crystal	symmetry	theory	result
CaPb	P4/mmm	PET-OMAD-S (machine-learned potential)	θ_D from elastic constants 173.1 K
MgZnSe2	P-4m2	PET-MAD-S 1.6 (machine-learned potential)	C44 30.54 GPa; Voigt-Reuss-Hill Poisson ratio ν_VRH 0.315; longitudinal wave speed c_L in a polycrystal 4.471 km/s; isotropic aggregate V_S 2.322 km/s; θ_D from elastic constants 266.4 K